Computed values

Compound; Space group; Functional; Result
magnesium cadmium titanium nitride MgCdTi₂N₄; Pc, #7; r2SCAN meta-GGA; "unit cell volume (16 atoms) 210.9 Å³; volume per atom 13.18 Å³"
Ti2SSe2Te; P3m1; rVV10; "unit cell volume 139.2 Å³; number of formula units Z 1"
ScIr2In; Fm-3m; DFT-LDA; "unit cell volume 252.7 Å³; number of formula units Z 4"
zirconium titanium silicide ZrTiSi₂; Pmn2₁, #31; PET-MAD-S 1.6 (machine-learned potential); "unit cell volume 130.2 Å³; number of formula units Z 2"
Ba2ZnBi2; Ibam; r2SCAN meta-GGA; "unit cell volume 759.6 Å³; number of formula units Z 4; volume per atom 37.98 Å³"
Pd2InAl; Fm-3m; DFT-LDA; unit cell volume (16 atoms) 244.1 Å³
ZnMnCrS4; Imma; r2SCAN meta-GGA; "unit cell volume (28 atoms) 508.5 Å³; volume per atom 18.16 Å³"
Zr3Tc2In; P4/mmm; r2SCAN meta-GGA; unit cell volume (Z = 1) 115.3 Å³
high quartz (SiO₂); -; PBE+D3(BJ); "unit cell volume 123.7 Å³; number of formula units Z 3"
scandium boride Sc₃B; R-3m, #166; r2SCAN meta-GGA; "unit cell volume (hexagonal axes) 458.9 Å³; number of formula units Z 6"
SiGe; P2₁, #4; DFT-LDA; "unit cell volume (12 atoms) 225.9 Å³; volume per atom 18.83 Å³"
Ni₂SbTe₂; P6₃/mmc, #194; rev-vdW-DF2; "unit cell volume 208.6 Å³; number of formula units Z 2; volume per atom 20.86 Å³"
Na2HoMoO4(PO4); Ibca; r2SCAN meta-GGA; "unit cell volume 1478 Å³; number of formula units Z 8"
Sr-Co-In compound SrCo₂In₉; P6/mmm, #191; r2SCAN meta-GGA; unit cell volume (12 atoms) 278.5 Å³
Ti-Ta-Bi compound Ti₂TaBi; P4/mmm, #123; DFT (PBEsol); "unit cell volume 73.42 Å³; number of formula units Z 1"
Au5NiBi; P4/mmm; HISS; "unit cell volume (Z = 1) 134.6 Å³; volume per atom 19.23 Å³"
Pb2CdS3; I4/mmm; MACE-MPA-0 (machine-learned potential); unit cell volume (12 atoms) 306.2 Å³
TeSe₃; P4/mmm, #123; DFT-LDA; "unit cell volume 94.19 Å³; number of atoms in the cell 4; volume per atom 23.55 Å³"
Au-Ag-Cu compound AuAgCu; Imm2, #44; r2SCAN meta-GGA; "unit cell volume 93.13 Å³; number of formula units Z 2; volume per atom 15.52 Å³"
rhenium chloride ReCl₃; R-3m, #166; r2SCANh; "unit cell volume (hexagonal axes, Z = 18) 1988 Å³; volume per atom 27.61 Å³"
Ba2MgO3; Immm; rigid-ion Morse (force field); "unit cell volume 201.1 Å³; number of atoms in the cell 12"
ruthenium cobalt silicide Ru₂Co₃Si₁₀; R-3m, #166; DFT (PBEsol); "unit cell volume (hexagonal axes) 602.4 Å³; number of formula units Z 3"
Ti-Al-Nb-Co compound TiAl₂NbCo₈; R3m, #160; DFT (PBEsol); unit cell volume (hexagonal axes, Z = 3) 425.5 Å³
wurtzite ZnO; P63mc; DFT-LDA; "unit cell volume 45.40 Å³; number of formula units Z 2"
zirconium gallium carbide Zr₄GaC₂; Cmcm, #63; r2SCAN meta-GGA; "unit cell volume 461.7 Å³; number of formula units Z 4"
V4CN; P-3m1; HSE06 hybrid DFT; unit cell volume (6 atoms) 61.93 Å³
WPt5; P-62m; EAM (force field); "unit cell volume 94.12 Å³; number of formula units Z 1"
MgAgGaSe3; Cm; PET-OMat-S (machine-learned potential); "unit cell volume 315.2 Å³; number of atoms in the cell 12; volume per atom 26.27 Å³"
Ta-W compound Ta₃W₅; Im-3m, #229; vdW-DF2; unit cell volume (16 atoms) 284.1 Å³
CdHg3Te4; P-43m; revTPSS; "unit cell volume 284.2 Å³; number of atoms in the cell 8"
rubidium lithium oxide Rb₂Li₄O₃; C2/m, #12; r2SCAN+rVV10; "unit cell volume 270.7 Å³; number of atoms in the cell 18"
Gd2Co7-type Co₇La₂; -; DFT (PBE); "unit cell volume (hexagonal axes) 818.6 Å³; number of formula units Z 6"